Q: What does MACE-MPA-0 (machine-learned potential) give for Co3Cu3Sn2 (space group Pmmm) (+2% uniaxial strain along [010])?
A: The total energy per atom referenced to zero strain is 1.178 meV per atom and the uniaxial stress (tension positive) is 1.372 GPa.

Task: estimate the r²SCAN+D3(BJ) result for zinc silicon nitride (space group R3m) ((10-10)-plane biaxial strain: -1%).
Answer: total energy per atom referenced to zero strain 2.646 meV per atom and avg. in-plane stress (+ = tension) -4.013 GPa

Q: What does r2SCAN give for RuAl2 (space group I4/mmm) (-2% uniaxial strain along [110])?
A: The total energy per atom referenced to zero strain is 5.801 meV per atom and the uniaxial stress (tension positive) is -6.724 GPa.

Task: estimate the PET-MAD-S 1.6 (machine-learned potential) result for Hf₂ZrGa₃Al₆ (space group Fmmm) ((001)-plane biaxial strain: +1.6%).
Answer: total energy per atom referenced to zero strain 7.545 meV per atom and avg. in-plane stress (+ = tension) 4.239 GPa